DFT results

rhombohedral Ta$_7$Zn$_6$ [No. 166]
functional: DFT (r2SCAN)
cell volume (hexagonal axes): 616.7 Å³
number of atoms in the cell: 39
volume per atom: 15.81 Å³

La4Fe2As3O4 [I4/mmm]
functional: DFT (r2SCAN)
cell volume V: 508.0 Å³
number of atoms in the cell: 26

hexagonal MoPI [No. 187]
functional: rev-vdW-DF2
cell volume: 124.1 Å³
number of atoms in the cell: 6
volume per atom: 20.69 Å³

CuPt-ordered Ga$_2$AsSb [No. 160]
functional: PET-OMat-S (machine-learned potential)
conventional cell volume (hexagonal axes): 323.0 Å³
number of formula units Z: 3

tetragonal LaMn$_2$Si$_2$ [No. 139]
functional: DFT (r2SCAN)
unit cell volume (Z = 2): 184.9 Å³

tetragonal lanthanum niobate [No. 88]
functional: hybrid DFT (HSE06)
unit-cell volume (Z = 4): 338.4 Å³

SrMnO3 [P63/mmc]
functional: MACE-MPA-0+D3(BJ) (machine-learned potential)
remark: not the ground state
cell volume: 125.1 Å³
number of formula units Z: 2

L10 PtCd
functional: PET-MAD-S 1.6 (machine-learned potential)
unit cell volume (Z = 1): 34.12 Å³

tetragonal AuGaCl$_4$ [No. 82]
functional: PET-MAD-S 1.6 (machine-learned potential)
remark: doubtful: it relaxed to a cell whose proportions differ from the given one's by over 8%
volume of the unit cell (Z = 2): 339.5 Å³
volume per atom: 28.30 Å³

cubic ZrRuPdGa [No. 216]
functional: hybrid DFT (HSE06)
cell volume (Z = 4): 252.7 Å³

monoclinic WGeSn [No. 12]
functional: MACE-MPA-0 (machine-learned potential)
unit cell volume: 206.6 Å³
number of formula units Z: 4

triclinic ordered BaSe$_{1.5}$S$_{0.5}$ [No. 1]
functional: PET-MAD-S 1.6 (machine-learned potential)
unit cell volume: 196.3 Å³
number of atoms in the cell: 6